Simulation summary

Compound; Symmetry; Functional; Result
Tl2Cd2Te3; Cmc21; r²SCAN; "volume of the conventional unit cell (Z = 4) 1036 Å³; volume per atom 37.01 Å³"
KRbLaYTeS3; Pm, no. 6; HISS; "unit cell volume (8 atoms) 246.6 Å³; volume per atom 30.83 Å³"
Sr3RhSn2; Pnma, no. 62; r²SCAN; cell volume V (24 atoms) 789.8 Å³
Ru2Pt; R32, no. 155; GGA-PBEsol; unit cell volume (hexagonal axes, 18 atoms) 249.8 Å³
Ti3P-type Nb3Si; -; r²SCAN; conventional cell volume (32 atoms) 544.3 Å³
LuLa6Ni3; P63mc, no. 186; GGA-PBE; unit-cell volume (20 atoms) 553.4 Å³
SmZn2Al2; I4/mmm, no. 139; r²SCAN; volume of the conventional unit cell (Z = 2) 186.0 Å³
CsNaSnO3; Cmcm, no. 63; r²SCAN; conventional cell volume (Z = 4) 413.3 Å³
Ag15Hg2Al15O32; Cm, no. 8; r²SCAN; volume of the unit cell (128 atoms) 1446 Å³
AlB5N6; R3; PET-OMAD-S (machine-learned potential); unit-cell volume (hexagonal axes, 36 atoms) 236.7 Å³
Mg2Cu; P63/mmc, no. 194; AM05; "unit-cell volume 104.3 Å³; number of formula units Z 2"
RbH2I3O9; P1; r²SCAN; unit cell volume (30 atoms) 453.3 Å³